DFT results

When hexagonal Os3Zr3SiP2 (P-62m) is calculated with DFT-PBEsol, the bulk modulus K is 245 GPa.
We ran DFT-r2SCAN on monoclinic BiPt4Pd2 (C2/m) and found that its bulk modulus K is 188 GPa.
When monoclinic antimony tetroxide (Cc) is calculated with DFT-r2SCAN, the bulk modulus K is 28 GPa. In experiments on SbO2 (β), the bulk modulus is 105 GPa.
We ran DFT-r2SCAN on tetragonal Ra3GeO5 (I4/mcm) and found that its bulk modulus K is 73 GPa.
We ran DFT-r2SCAN on monoclinic Ga4Cu2La3 (Cm) and found that its bulk modulus K is 59 GPa.
When triclinic Fe3Cu2S10 (P1) is calculated with DFT-r2SCAN, the bulk modulus K is 120 GPa.
When cubic Zn3BaP3 (Pm-3n) is calculated with DFT-r2SCAN, the bulk modulus K is 68 GPa.
We ran DFT-r2SCAN on HfTaRe (Imma) and found that its bulk modulus K is 219 GPa.
We ran DFT-PBEsol on orthorhombic GaAgTi (Amm2) and found that its bulk modulus K is 128 GPa.
When B1 indium nitride is calculated with DFT-PBEsol, the bulk modulus K is 179 GPa. In experiments on it, the bulk modulus is 170 GPa (rocksalt).
When monoclinic ordered Cs0.5Rb0.5InI2 (C2) is calculated with DFT-PBEsol, the bulk modulus K is 10 GPa.
We ran MACE-MPA-0 (machine-learned potential) on orthorhombic LaCeAu2Sb2Bi2 (Pmm2) (1/1 superlattice) and found that its bulk modulus K is 60 GPa.
When triclinic SnHgCd2Te4 (P1) is calculated with PET-OMat-S (machine-learned potential), the bulk modulus K is 21 GPa.
When trigonal ordered TaW0.5Mo0.5C2 (P3m1) is calculated with PET-OMAD-S (machine-learned potential), the bulk modulus K is 315 GPa.
We ran r2SCAN+U on monoclinic Mo3FeO6 (Pc) and found that its bulk modulus K is 196 GPa.
When Li3VO4 (Pnma) is calculated with DFT-r2SCAN, the bulk modulus K is 67 GPa.